First-principles data

Compound & Space group & Functional & Result \\
\hline
K4U3MoO12 & I4/mmm & r2SCAN+U & principal EFG component V_zz at the K site -0.74 ×10²¹ V/m²; η of the EFG at K 0.10; K quadrupolar coupling magnitude 1.08 MHz; K NQR frequency ν_NQR (highest line) 0.540 MHz; principal EFG component V_zz at the Mo site -3.23 ×10²¹ V/m²; η of the EFG at Mo 0.00 \\
Pt3In2Si & Cmcm & DFT-r2SCAN & principal EFG component V_zz at the In site -11.3 ×10²¹ V/m²; η of the EFG at In 0.01; In quadrupolar coupling magnitude 210 MHz; In NQR frequency ν_NQR (highest line) 35.0 MHz; principal EFG component V_zz at the Si site 2.55 ×10²¹ V/m²; η of the EFG at Si 0.41 \\
CsPbAsS4 & P21 & r2SCAN+rVV10 & principal EFG component V_zz at the As site 2.25 ×10²¹ V/m²; η of the EFG at As 0.19; As quadrupolar coupling magnitude 16.9 MHz; As NQR frequency ν_NQR (highest line) 8.52 MHz \\
orthorhombic NaSi₂N₃ & Cmc2₁ & DFT-r2SCAN & principal EFG component V_zz at the Na site 0.75 ×10²¹ V/m²; η of the EFG at Na 0.07; Na quadrupolar coupling magnitude 1.88 MHz; Na NQR frequency ν_NQR (highest line) 0.942 MHz; principal EFG component V_zz at the Si site -3.08 ×10²¹ V/m²; η of the EFG at Si 0.14 \\
orthorhombic SrLaAu₃ & Cmcm & DFT-r2SCAN & principal EFG component V_zz at the Sr site 1.89 ×10²¹ V/m²; η of the EFG at Sr 0.54; Sr quadrupolar coupling magnitude 14.0 MHz; Sr NQR frequency ν_NQR (highest line) 2.27 MHz; principal EFG component V_zz at the La site -2.86 ×10²¹ V/m² \\
cubic La₆CBi₂N & Fm-3m & r2SCAN+rVV10 & principal EFG component V_zz at the N site 0.00 ×10²¹ V/m² \\
orthorhombic Ca₂Cu₂Sn & Immm & DFT-r2SCAN & principal EFG component V_zz at the Ca site 1.04 ×10²¹ V/m²; η of the EFG at Ca 0.18; Ca quadrupolar coupling magnitude 1.02 MHz; Ca NQR frequency ν_NQR (highest line) 0.219 MHz; principal EFG component V_zz at the Cu site 7.83 ×10²¹ V/m²; η of the EFG at Cu 0.04 \\
MnRhCuAu & I-4m2 & DFT-r2SCAN & principal EFG component V_zz at the Mn site -1.78 ×10²¹ V/m²; η of the EFG at Mn 0.11; Mn quadrupolar coupling magnitude 14.2 MHz; Mn NQR frequency ν_NQR (highest line) 4.26 MHz; principal EFG component V_zz at the Rh site 4.15 ×10²¹ V/m²; η of the EFG at Rh 0.00 \\
tetragonal Bi₂ZnTiO₆ (bismuth zinc titanate) & P4mm & DFT-r2SCAN & principal EFG component V_zz at the Bi site 20.1 ×10²¹ V/m²; η of the EFG at Bi 0.99; Bi quadrupolar coupling magnitude 205 MHz; Bi NQR frequency ν_NQR (highest line) 31.3 MHz; principal EFG component V_zz at the Zn site -6.69 ×10²¹ V/m²; η of the EFG at Zn 0.00 \\
Hf2Ga & P63/mmc & DFT-r2SCAN & principal EFG component V_zz at the Ga site 1.60 ×10²¹ V/m²; η of the EFG at Ga 0.00; Ga quadrupolar coupling magnitude 6.62 MHz; Ga NQR frequency ν_NQR (highest line) 3.31 MHz \\
trigonal BaMg₂Sb₂ & P-3m1 & r2SCAN+rVV10 & principal EFG component V_zz at the Ba site -2.01 ×10²¹ V/m²; η of the EFG at Ba 0.00; Ba quadrupolar coupling magnitude 11.5 MHz; Ba NQR frequency ν_NQR (highest line) 5.73 MHz; principal EFG component V_zz at the Mg site -0.011 ×10²¹ V/m²; η of the EFG at Mg 0.00 \\
monoclinic C₈H₆O₅Zn & C2/c & r2SCAN+rVV10 & principal EFG component V_zz at the Zn site -5.55 ×10²¹ V/m²; η of the EFG at Zn 0.50; Zn quadrupolar coupling magnitude 16.4 MHz; Zn NQR frequency ν_NQR (highest line) 4.70 MHz \\
orthorhombic BaPtZn₂Ga & Imm2 & DFT-r2SCAN & principal EFG component V_zz at the Ba site 4.15 ×10²¹ V/m²; η of the EFG at Ba 0.91; Ba quadrupolar coupling magnitude 23.7 MHz; Ba NQR frequency ν_NQR (highest line) 13.4 MHz; principal EFG component V_zz at the Ga site 5.04 ×10²¹ V/m²; η of the EFG at Ga 0.10 \\
SnTe2 & I4/mmm & r2SCAN+rVV10 & principal EFG component V_zz at the Sn site -2.53 ×10²¹ V/m²; η of the EFG at Sn 0.00 \\
tetragonal Cu₂MnInS₄ & I-42m & DFT-r2SCAN & principal EFG component V_zz at the S site 5.16 ×10²¹ V/m²; η of the EFG at S 0.13; S quadrupolar coupling magnitude 8.66 MHz; S NQR frequency ν_NQR (highest line) 4.34 MHz \\
ortho-II YBCO6.5 & - & DFT-r2SCAN & principal EFG component V_zz at the Ba site 12.7 ×10²¹ V/m²; η of the EFG at Ba 0.35; Ba quadrupolar coupling magnitude 72.6 MHz; Ba NQR frequency ν_NQR (highest line) 37.0 MHz; principal EFG component V_zz at the Y site -2.00 ×10²¹ V/m²; η of the EFG at Y 0.54 \\